Simulation summary

Compound  Symmetry  Method  Result
PtVSe4  Cm  r²SCAN+rVV10  cell volume 258.4 Å³; number of formula units Z 2
Ga2Cu2Se3S  C2, monoclinic  r²SCAN+rVV10  cell volume 331.0 Å³; number of formula units Z 2
C4H12O3Si  P21/c, monoclinic  r²SCAN+rVV10  cell volume 689.6 Å³; number of atoms in the cell 80
cubic hafnium pyrovanadate  Pa-3, cubic  r2SCAN  cell volume (Z = 4) 698.8 Å³
Ta2Hf2CN3  P4mm, tetragonal  r2SCAN  cell volume 90.02 Å³; number of formula units Z 1
RhCo7Ta4  P-1, triclinic  r2SCAN  cell volume (12 atoms) 153.8 Å³; volume per atom 12.82 Å³
SrLaMnWO6  I-4  r²SCAN+U  cell volume 263.0 Å³; number of formula units Z 2; volume per atom 13.15 Å³
Ti6TaZrSi8  Pmm2, orthorhombic  PBEsol  cell volume 235.7 Å³; number of formula units Z 1
InTl2H3F6  C2/m, monoclinic  r2SCAN  cell volume 460.8 Å³; number of atoms in the cell 24
Ge2Sn2SeTe3  P4/mmm, tetragonal  MACE-MPA-0 (machine-learned potential)  cell volume 229.4 Å³; number of formula units Z 1; volume per atom 28.68 Å³
Ca2SrSbN  P4/mmm, tetragonal  r2SCAN  cell volume (Z = 1) 122.7 Å³
Ag2ScO4  I41/a, tetragonal  PET-MAD-S 1.6 (machine-learned potential)  cell volume (Z = 4) 321.9 Å³
(C12H8Cl)Cl  P-1, triclinic  r²SCAN+D4  cell volume (44 atoms) 484.4 Å³
pyrite platinum pernitride  -  r²SCAN+rVV10  cell volume 111.1 Å³; number of formula units Z 4
RuO2 (ruthenium(IV) oxide)  I-42d, tetragonal  r2SCAN  cell volume (Z = 4) 183.0 Å³
Hg2Ge2P3Sb  C2  HSEsol  cell volume 377.4 Å³; number of formula units Z 2; volume per atom 23.59 Å³
HfY2S5  Pnma, orthorhombic  r2SCAN  cell volume (32 atoms) 648.3 Å³; volume per atom 20.26 Å³
CoNb5Si2  P-4m2, tetragonal  MS0  cell volume 123.6 Å³; number of atoms in the cell 8
ZrMg3Li2O6  C2/m, monoclinic  HSE06  cell volume (24 atoms) 229.9 Å³; volume per atom 9.580 Å³
ZrP2S6  Fdd2  r2SCAN  cell volume (Z = 8) 2010 Å³
In2AuNi  R3m, rhombohedral  PBEsol  cell volume (hexagonal axes) 224.9 Å³; number of formula units Z 3
AlFe3Nb2  P63/mmc, hexagonal  HSE06  cell volume 174.7 Å³; number of atoms in the cell 12
ZnSc2YN  P4/mmm, tetragonal  r2SCAN  cell volume (Z = 1) 92.40 Å³
BaSiB2O6  P21/c, monoclinic  r2SCAN  cell volume 467.2 Å³; number of formula units Z 4; volume per atom 11.68 Å³